Calculated properties

Compound, Symmetry, System, Method, Result
trigonal Zr₄TiNbN₆, P3m1, "neutral N vacancy (site 5 of 6), 48-atom cell, from the pure elements", MACE-MPA-0 (machine-learned potential), defect formation energy 1.89 eV
rhombohedral ZnGeF₆, R3̄, -, r²SCAN, nearest-neighbour Ge–F distance 1.80 Å; nearest-neighbour Zn–F distance 2.02 Å
tetragonal TiNi₅Ge, P4/mmm, -, r²SCAN, Ti-3d N(EF) per eV per Ti atom 0.15; Ni-3d N(EF) per eV per Ni atom 0.16; Ge-4s N(EF) per eV per Ge atom 0.037; Ge-4p N(EF) per eV per Ge atom 0.22
monoclinic C₄H₄N₂S₂, P2₁/c, -, r²SCAN+rVV10, first-order pressure coefficient of the electronic gap -135 meV/GPa; theoretical ∂Eg/∂(ln V) 1.73 eV; theoretical aV (lowest direct gap) 1.38 eV; inverse volume compressibility 12.9 GPa
trigonal HgGeSe, P3m1, -, HSE, "theoretical direct band gap 1.37 eV; theoretical band gap with SOC 0.21 eV; theoretical direct gap Eg,dir with spin-orbit coupling included 1.31 eV"
monoclinic Ti₃BiTe, P2₁/m, (001) surface plane, r²SCAN, surface formation energy 0.41 J m-2
RhPdCuAl, F-43m, "+3% biaxial strain in the (111) plane, other dimensions held", GGA-PBEsol, DOS within ~0.2 eV of EF 0.290 states/eV per atom; Fermi-surface average of vF 6.091 10⁵ m/s; strain energy 31.63 meV atom⁻¹; ⟨σ∥⟩ (tension positive) 11.92 GPa
tetragonal V₈Co, I4/mmm, (110) surface plane, RPBE, Ead of H using RPBE -0.88 eV; Ead of S using RPBE -3.02 eV; RPBE adsorption energy difference E_ads(H) − E_ads(S) 2.14 eV